{"formula": "In4Al2N3As3", "sg": "P3m1", "case": "at 6 GPa", "xc": "LDA", "average DOS within approximately ±0.4 eV of the Fermi level [states/eV per atom]": 0.124}
{"formula": "FeCoSi", "sg": "Pnma", "xc": "N12", "average DOS within approximately ±0.4 eV of the Fermi level [states/eV per atom]": 1.228, "spin polarization near E_F [%]": -16.90, "largest local spin magnetic moment μ_spin [μ_B]": 0.646}
{"formula": "Ag₆BiSbS₄Se₄", "sg": "P1", "xc": "GGA-PBEsol", "average DOS within approximately ±0.4 eV of the Fermi level [states/eV per atom]": 0.429, "mixing enthalpy with respect to C2 Ag₃SbS₂Se₂ and C2 Ag₃BiS₂Se₂ [meV/atom]": 5.156}
{"formula": "Fe₂Co₂PtNi₃ intermetallic", "sg": "Pmm2", "case": "neutral oxygen interstitial, 32-atom cell", "xc": "GGA-PBEsol", "average DOS within approximately ±0.4 eV of the Fermi level [states/eV per atom]": 0.885, "spin polarization near E_F [%]": -40.64, "M_tot per cell [μ_B]": 44.55, "largest local spin magnetic moment μ_spin [μ_B]": 2.872}
{"formula": "tin titanium vanadium nitride (SnTiVN₄)", "sg": "Cmc2₁", "xc": "GGA-PBEsol", "average DOS within approximately ±0.4 eV of the Fermi level [states/eV per atom]": 0.316}
{"formula": "BaCa2LaCu", "sg": "P4/mmm", "case": "neutral La interstitial, 30-atom cell", "xc": "HISS", "average DOS within approximately ±0.4 eV of the Fermi level [states/eV per atom]": 0.936}
{"formula": "hafnium niobium molybdenum nitride (Hf₄NbMoN₆)", "sg": "Amm2", "xc": "LDA", "average DOS within approximately ±0.4 eV of the Fermi level [states/eV per atom]": 0.332}
{"formula": "LaRhAl₁₁ intermetallic", "sg": "P1̄", "case": "neutral aluminum monovacancy (next to 9 Al, 2 La and 1 Rh), 26-atom cell", "xc": "LAK", "average DOS within approximately ±0.4 eV of the Fermi level [states/eV per atom]": 0.375}